| Crystal | Symmetry | Method | NN Sc–As separation [Å] | NN Sc–Se separation [Å] | NN Sc–Te separation [Å] |
|---|---|---|---|---|---|
| monoclinic Sc6AsTe3Se2 | C2/m, monoclinic | DFT-r2SCAN | 2.65 | 2.73 | 2.97 |